Calculated properties

| Formula | Symmetry | Method | Mean Bader charge on carbon atoms [e] | Mean Bader charge on hydrogen atoms [e] | Mean Bader charge on oxygen atoms [e] | Mean Bader charge on nitrogen atoms [e] |
|---|---|---|---|---|---|---|
| monoclinic C8H12N2O3 | P2_1, no. 4 | r2SCAN+rVV10 | 0.59 | 0.13 | -1.24 | -1.30 |